Calculated properties

1. Ca6Ag5Sn (space group Immm): r2SCAN meta-GGA energy above the hull (EAH) 44 meV per atom, cohesive energy (E_coh) 2.88 eV per atom, N(EF) 0.54 per eV per atom, bare Sommerfeld coefficient 15.2 mJ/(mol K²), density ρ 4.86 g cm⁻³, SOC-corrected formation energy -0.371 eV per atom
2. Mg₂Ni₂Zn (space group Immm): r2SCAN meta-GGA energy above the hull (EAH) 54 meV per atom, cohesive energy (E_coh) 3.00 eV per atom, N(EF) 0.43 per eV per atom, bare Sommerfeld coefficient 5.05 mJ/(mol K²), density ρ 5.17 g cm⁻³
3. ZrFePH (space group P4/nmm): r2SCAN meta-GGA energy above the hull (EAH) 90 meV per atom, cohesive energy (E_coh) 4.80 eV per atom, N(EF) 0.34 per eV per atom, bare Sommerfeld coefficient 3.20 mJ/(mol K²), density ρ 6.62 g cm⁻³
4. Pt₃Au₂ (space group R-3m): r2SCAN meta-GGA energy above the hull (EAH) 34 meV per atom, cohesive energy (E_coh) 4.74 eV per atom, N(EF) 1.03 per eV per atom, bare Sommerfeld coefficient 12.15 mJ/(mol K²), density ρ 20.2 g cm⁻³, SOC-corrected formation energy 0.019 eV per atom
5. La₂ZnTe (space group Cmcm): r²SCAN+rVV10 energy above the hull (EAH) 68 meV per atom, cohesive energy (E_coh) 4.17 eV per atom, N(EF) 0.65 per eV per atom, bare Sommerfeld coefficient 6.16 mJ/(mol K²), density ρ 6.28 g cm⁻³, SOC-corrected formation energy -1.011 eV per atom
6. Hf₄CrZn₃ (space group P4/mmm): r2SCAN meta-GGA energy above the hull (EAH) 47 meV per atom, cohesive energy (E_coh) 4.32 eV per atom, N(EF) 0.49 per eV per atom, bare Sommerfeld coefficient 9.20 mJ/(mol K²), density ρ 11.37 g cm⁻³, SOC-corrected formation energy -0.155 eV per atom
7. ScZnIn₂ (space group Cmcm): r2SCAN meta-GGA energy above the hull (EAH) 65 meV per atom, cohesive energy (E_coh) 2.90 eV per atom, N(EF) 0.31 per eV per atom, bare Sommerfeld coefficient 2.92 mJ/(mol K²), density ρ 6.90 g cm⁻³
8. Hf₃Co₄Zn (space group R-3m): r2SCAN meta-GGA energy above the hull (EAH) 6 meV per atom, cohesive energy (E_coh) 5.26 eV per atom, N(EF) 0.33 per eV per atom, bare Sommerfeld coefficient 6.32 mJ/(mol K²), density ρ 11.87 g cm⁻³, SOC-corrected formation energy -0.334 eV per atom
9. Y₃Pd₁₂Bi (space group P4/mmm): r2SCAN meta-GGA energy above the hull (EAH) 1 meV per atom, cohesive energy (E_coh) 4.71 eV per atom, N(EF) 0.28 per eV per atom, bare Sommerfeld coefficient 10.7 mJ/(mol K²), density ρ 10.6 g cm⁻³, SOC-corrected formation energy -0.706 eV per atom
10. germanium phosphide (GeP) (space group P-3m1): r²SCAN+rVV10 energy above the hull (EAH) 22 meV per atom, cohesive energy (E_coh) 3.80 eV per atom, N(EF) 0.03 per eV per atom, bare Sommerfeld coefficient 0.12 mJ/(mol K²), density ρ 3.94 g cm⁻³; vs experimental value: GeP (tetragonal high-pressure phase (distorted NaCl), quenched, I4mm): density = 4.9 g/cm³ (X-ray density)
11. Ni₂Pt₂GeSi (space group P4mm): r2SCAN meta-GGA energy above the hull (EAH) 5 meV per atom, cohesive energy (E_coh) 5.38 eV per atom, N(EF) 0.11 per eV per atom, bare Sommerfeld coefficient 1.62 mJ/(mol K²), density ρ 12.84 g cm⁻³, SOC-corrected formation energy -0.488 eV per atom
12. TaNi₁₄Sn (space group P4/mmm): r2SCAN meta-GGA energy above the hull (EAH) 54 meV per atom, cohesive energy (E_coh) 4.84 eV per atom, N(EF) 1.07 per eV per atom, bare Sommerfeld coefficient 40.3 mJ/(mol K²), density ρ 10.19 g cm⁻³, SOC-corrected formation energy -0.069 eV per atom
13. Y6BS5 (space group C2/m): r2SCAN meta-GGA energy above the hull (EAH) 0.0 meV per atom, cohesive energy (E_coh) 5.86 eV per atom, N(EF) 0.32 per eV per atom, bare Sommerfeld coefficient 9.1 mJ/(mol K²), density ρ 4.63 g cm⁻³
14. YPdPtSn (space group F-43m): r2SCAN meta-GGA energy above the hull (EAH) 73 meV per atom, cohesive energy (E_coh) 5.22 eV per atom, N(EF) 0.44 per eV per atom, bare Sommerfeld coefficient 4.12 mJ/(mol K²), density ρ 10.95 g cm⁻³, SOC-corrected formation energy -0.909 eV per atom
15. ThRhGeH (space group P4/nmm): r2SCAN meta-GGA energy above the hull (EAH) 0.0 meV per atom, cohesive energy (E_coh) 5.28 eV per atom, N(EF) 0.43 per eV per atom, bare Sommerfeld coefficient 4.00 mJ/(mol K²), density ρ 10.54 g cm⁻³, SOC-corrected formation energy -0.882 eV per atom
16. Ba₂PtP₃ (space group P2₁/c): r²SCAN+rVV10 energy above the hull (EAH) 13 meV per atom, cohesive energy (E_coh) 4.68 eV per atom, N(EF) 0.43 per eV per atom, bare Sommerfeld coefficient 6.12 mJ/(mol K²), density ρ 6.26 g cm⁻³, SOC-corrected formation energy -1.133 eV per atom